Q: What does HSE12s give for PdGe2 (Pnnm)?
A: The unit cell volume (6 atoms) is 104.6 Å³ and the volume per atom is 17.43 Å³.

Q: What does r²SCAN+rVV10 give for SnAs2Te4 (R-3m)?
A: The unit cell volume (hexagonal axes, Z = 6) is 1228 Å³ and the volume per atom is 29.23 Å³.

Task: estimate the revPBE+D3 result for lanthanum oxybromide (P4/nmm).
Answer: unit cell volume 125.8 Å³ and number of formula units Z 2

Task: estimate the DFT-r2SCAN result for BaMgAl4CSe6 (F-43m).
Answer: unit cell volume 1179 Å³ and number of formula units Z 4

Task: estimate the r²SCAN+D3(BJ) result for FeCoSe (P-3m1).
Answer: unit cell volume (6 atoms) 96.87 Å³

Task: estimate the DFT-r2SCAN result for In2Ta3Se6 (R32).
Answer: unit cell volume (hexagonal axes) 812.8 Å³, number of formula units Z 3 and volume per atom 24.63 Å³

Task: estimate the Stillinger-Weber (force field) result for CdHgS2 (P3m1).
Answer: unit cell volume 99.94 Å³, number of formula units Z 1 and volume per atom 24.98 Å³

Task: estimate the DFT-PBEsol result for Cs4Mg2Cd2Sb3As (Fmm2).
Answer: unit cell volume 1637 Å³ and number of atoms in the cell 48

Q: What does r²SCAN+D3(BJ)-ATM give for C5H4N2O3Se2 (P-1)?
A: The unit cell volume (32 atoms) is 376.7 Å³.

Q: What does DFT-PBE give for KCuMnF6 (P-42_1m)?
A: The unit cell volume is 274.9 Å³, the number of formula units Z is 2 and the volume per atom is 15.27 Å³.

Task: estimate the SevenNet-l3i5 (machine-learned potential) result for Sr2ZrTiO6 (Pmm2).
Answer: unit cell volume 137.9 Å³ and number of formula units Z 1

Task: estimate the DFT-PBEsol result for Au3CuSn4 (C2/m).
Answer: unit cell volume 343.2 Å³, number of formula units Z 2 and volume per atom 21.45 Å³